First-principles data

tetragonal Ca<sub>2</sub>Rh<sub>5</sub>GaSi<sub>2</sub> [P4/mbm] was studied in r2SCAN meta-GGA, where its quadrupole coupling size (Ga) equals 22.2 MHz, its highest NQR line (Ga) equals 11.1 MHz, its field gradient Vzz (Si) equals 0.60 ×10²¹ V/m² and its field gradient's asymmetry (Si) equals 0.48. Ba2Mn(BO3)2 [R-3m] was studied in r2SCAN+U, where its electron density of states mass equals 0.50 m_e, its effective density of conduction states at 300 K equals 9e+18 per cm³, its distance to the next conduction band of its spin equals 0.24 eV, its hole mass equals 2.1 m_e, its hole density of states mass equals 3.7 m_e and its effective density of valence states at 300 K equals 1.8e+20 per cm³. Zn substituting for Mn in Ta2CrMn3 [R-3m] (16.7% Zn) was studied in DFT-LDA, where its density of states within about 0.4 eV of the Fermi level equals 1.183 states/eV per atom, its spin polarisation near the Fermi level equals 6.33 %, its net spin moment of the cell equals 1.967 μB and its largest spin moment on one atom equals 0.869 μB. orthorhombic Bi<sub>24</sub>V<sub>2</sub>O<sub>41</sub> [P222] was studied in r2SCAN meta-GGA, where its formation energy equals -1.4 eV/atom. Within r2SCAN meta-GGA, orthorhombic RbNaPtS<sub>2</sub> [Cmc2<sub>1</sub>] is found to have an electron mass (along a) of 0.32 m_e, an electron mass (along c) of 1.4 m_e and an electron mass (along b) of 11 m_e. Within r2SCAN meta-GGA, CaIr3P2 [C2/m] is found to have an electrons per atom (filled shells, Ir 5d) of 8.0, a band centre from the Fermi level (filled shells, Ir 5d) of -3.33 eV, an electrons per atom (filled shells, P 3p) of 3.6 and a band centre from the Fermi level (filled shells, P 3p) of -5.48 eV. InAl5As3P3 [P3m1] (-3% biaxial strain in the (0001) plane, other dimensions held) was studied in DFT (PBEsol), where its lowest optical phonon at the zone centre (negative if imaginary) equals 32.25 cm⁻¹. Within r2SCAN meta-GGA, monoclinic RbZn(HSeO<sub>3</sub>)<sub>2</sub>Cl [P2/c] is found to have a field gradient Vzz (Rb) of -3.11 ×10²¹ V/m², a field gradient's asymmetry (Rb) of 0.83, a quadrupole coupling size (Rb) of 10.0 MHz, a highest NQR line (Rb) of 5.55 MHz, a field gradient Vzz (Zn) of 2.80 ×10²¹ V/m² and a field gradient's asymmetry (Zn) of 0.84.